First-principles data

Ba<sub>7</sub>In<sub>2</sub>Se<sub>6</sub>F<sub>8</sub> in C2/m, hole transport
functional: HSE06 + spin-orbit coupling
thermopower S with 1e+18 carriers/cm³ at 600 K: 627 uV/K
thermopower S with 1e+19 carriers/cm³ at 600 K: 430 uV/K
thermopower S with 1e+20 carriers/cm³ at 600 K: 236 uV/K
thermopower S with 1e+21 carriers/cm³ at 600 K: 94 uV/K

Ag<sub>3</sub>SnSe<sub>2</sub>S<sub>2</sub> in C2
functional: r2SCAN+rVV10
free-carrier plasma frequency: 2.48 eV
rms band velocity at the Fermi level: 2.85 ×10⁵ m/s
ρ<sub>0λ</sub> product: 25.2 ×10⁻¹⁶ Ω m²
plasma frequency along the direction where it is lowest: 2.39 eV
highest plasma frequency ω<sub>p</sub> in any direction: 2.53 eV
product of resistivity and electron mean free path along the most favourable axis: 24.0 ×10⁻¹⁶ Ω m²

Au<sub>2</sub>Zn<sub>2</sub>Sn in P4/mbm
functional: r2SCAN
average volume per atom: 18.1 Å^3/atom

SnS<sub>2</sub>(0001) (P-3m1)/MoTe<sub>2</sub>(0001) (P6<sub>3</sub>/mmc) stack
functional: r2SCAN+rVV10 with HSE06 band edges
band offset VBM(SnS<sub>2</sub>) − VBM(MoTe<sub>2</sub>): -1.78 eV
band offset CBM(SnS<sub>2</sub>) − CBM(MoTe<sub>2</sub>): -0.704 eV

junction between InAs and GaSb<sub>0.3125</sub>As<sub>0.6875</sub> on InP(001)
functional: HSE06 + spin-orbit coupling
band offset CBM(GaAs<sub>0.6875</sub>Sb<sub>0.3125</sub>) − CBM(InAs): 0.484 eV
band offset VBM(InAs) − VBM(GaAs<sub>0.6875</sub>Sb<sub>0.3125</sub>): -0.175 eV
theoretical E<sub>g</sub>(InAs): 0.319 eV
theoretical E<sub>g</sub>(GaSb0.3125As0.6875): 0.628 eV

La3TaS7 in Cmcm, +3% biaxial strain in the (001) plane
functional: PBEsol
average volume per atom: 23.8 Å^3/atom

Mo<sub>2</sub>NbSnS<sub>8</sub> in Amm2, -2.4% uniaxial strain along [001], other dimensions held
functional: GFN1-xTB (tight binding)
DOS near E<sub>F</sub> (about ±0.4 eV): 0.552 states/eV per atom

BiITe on antimonene
functional: HSE06 with r2SCAN's spin-orbit shift
theoretical E<sub>g</sub>(antimonene): 1.47 eV
theoretical E<sub>g</sub>(BiITe): 1.17 eV

Fe<sub>2</sub>AlSi in P4/mmm, -2.4% biaxial strain in the (100) plane
functional: PBEsol
DOS near E<sub>F</sub> (about ±0.2 eV): 0.827 states/eV per atom
mean Fermi velocity ⟨v<sub>F</sub>⟩: 2.892 10⁵ m/s
total energy per atom referenced to zero strain: 15.94 meV/atom
average in-plane stress (tensile positive): -10.26 GPa

Sc<sub>2</sub>S<sub>3</sub> in P-1
functional: r2SCAN + spin-orbit coupling
undoped electrical conductivity over relaxation time at 900 K: 0.00074 ×10¹⁸ per Ω m s

Ca2La2CuAgP4 in Cm
functional: LDA
remark: doubtful: it includes the strain energy of another functional's geometry
formation energy from the elements: -1.03 eV/atom

TbZn(110) (Pm-3m)/SrY<sub>2</sub>O<sub>4</sub>(001) (Pnma) interface
functional: r2SCAN+rVV10
d<sub>min</sub> (film–substrate): 2.40 angstrom
interface dipole barrier: 2.45 eV

BaMgTe<sub>2</sub>O<sub>7</sub> in Ama2, C<sub>O</sub>, site 4b at 0.25 0.49 0.96
functional: r2SCAN with HSE06 band edges
remark: further charges may be stable
(+4/+2) charge transition level above the VBM: 1.82 eV
(+4/+2) charge transition level below the CBM: 2.00 eV
(+2/0) charge transition level above the VBM: 2.32 eV
(+2/0) charge transition level below the CBM: 1.49 eV

Cd2SnGeP4 in I-4
functional: r2SCAN
average volume per atom: 23.9 Å^3/atom

Ca<sub>2</sub>Ni<sub>4</sub>CuGe<sub>3</sub> in P-4m2
functional: r2SCAN
optical dielectric constant (real part, 633 nm): -7.2
imaginary part of the dielectric function at 633 nm: 14

antipolar orthorhombic ZrO<sub>2</sub>, Va<sub>Zr</sub>, in the growth that favours it most
functional: r2SCAN with HSE06 band edges
remark: further charges may be stable
formation energy with the Fermi level at midgap: 3.17 eV